DFT results

| crystal | space group | case | method | remark | result | experiment |
|---|---|---|---|---|---|---|
| Ca1 Ga1 S4 Sc1 | No. 74 | - | r2SCAN | - | rms displacement u_rms of Ga along [100] at T = 298 K 0.091 Å; √⟨u_b²⟩ of Ga at 298 K 0.082 Å; √⟨u_c²⟩ of Ga at 298 K 0.085 Å; rms displacement u_rms of S along [100] at T = 298 K 0.095 Å; √⟨u_b²⟩ of S at 298 K 0.088 Å; √⟨u_c²⟩ of S at 298 K 0.090 Å | - |
| F1 O3 P1 Sn1 | No. 14 | - | r2SCAN+rVV10 | - | shortest P–O bond length 1.51 Å; shortest P–F bond length 1.57 Å; shortest Sn–O bond length 2.14 Å | - |
| WMnIr2 | I4/mmm | - | r2SCAN | - | ρλ along the worst axis 13.5 ×10⁻¹⁶ Ω m² | - |
| CoNi | R-3m | - | r2SCAN | - | saturation magnetisation μ_0M_s 1.39 T; spin polarization at the Fermi level -73 % | Co0.5Ni0.5 (alloy, fcc, Fm-3m): saturation moment per atom 1.173 μB (298 K) |
| Al2 Ca3 O12 Si3 | No. 230 | F replacing O (F(O)) | r2SCAN with HSE06 band edges | - | (+1/−1) level relative to the valence band maximum 5.61 eV; (+1/−1) level's depth below the conduction band minimum 1.46 eV | - |
| Sr4RhTaO8 | Cmmm | holes | r2SCAN + SOC | - | thermoelectric power (TEP) at 600 K with doping of 1e+18 per cubic centimetre 739 μV/K; thermoelectric power (TEP) at 600 K with doping of 1e+19 per cubic centimetre 541 μV/K; thermoelectric power (TEP) at 600 K with doping of 1e+20 per cubic centimetre 343 μV/K; thermoelectric power (TEP) at 600 K with doping of 1e+21 per cubic centimetre 150 μV/K | - |
| Ba2 Rh1 Sn2 | No. 12 | - | r2SCAN | - | L* 71; CIELAB red-green coordinate a* 1; CIELAB b* 4; CIELAB chroma C* 4 | - |
| ordered GaP0.25As0.5Sb0.25 | No. 160 | - | HSE06+D3(BJ) | - | calculated minimum vertical band gap 0.440 eV | - |
| Sc2Zr2BiAs | I4mm | - | r2SCAN | - | n(Sc 3d) per atom summed over filled states 1.9; occupied Sc 3d band center relative to the Fermi level -1.69 eV; n(Zr 4d) per atom summed over filled states 3.3; occupied Zr 4d band center relative to the Fermi level -1.69 eV; n(Bi 6s) per atom summed over filled states 1.6; occupied Bi 6s band center relative to the Fermi level -11.78 eV | - |
| PrRhSn | P-62m | - | r2SCAN | - | square root of the per-axis mean-square displacement (MSD) of Pr at 0 K 0.036 Å; square root of the per-axis mean-square displacement (MSD) of Rh at 0 K 0.040 Å; square root of the per-axis mean-square displacement (MSD) of Sn at 0 K 0.036 Å | - |
| Cu1 Np1 O1 P1 | No. 129 | +0.8% uniaxial strain along [001] | HSE06 | - | maximum site-projected spin moment 3.069 μB | - |
| O6 Ti1 V2 | No. 8 | - | r2SCAN+U shifted to the HSE06 gap | - | n(589 nm) at 31° from the a axis 2.33; principal refractive index at 589 nm (6° from b) 2.37; index of refraction at 589 nm for light polarized 13° from the c-axis 2.65 | - |
| Ag2 As3 Se6 | No. 12 | - | r2SCAN | - | ρλ along the worst axis 39.3 ×10⁻¹⁶ Ω m² | - |
| Ga3 Mg1 Ni4 Y2 | No. 115 | - | r2SCAN | - | N(EF) 0.59 per eV per atom | - |
| amorphous Al73Zr27 oxide | - | - | r2SCAN+rVV10 | a learned potential made the glass; this method failed its lab check; its conductivities tend to be low | κAF(100 K) 0.498 W/mK; κAF(150 K) 0.771 W/mK; κAF(200 K) 0.983 W/mK; κAF(250 K) 1.14 W/mK; κAF(400 K) 1.40 W/mK; κAF(500 K) 1.49 W/mK | - |
| H1 La2 Li1 O3 | No. 71 | (010) surface, 3.7 Å film | PBEsol | - | surface EA 1.14 eV | - |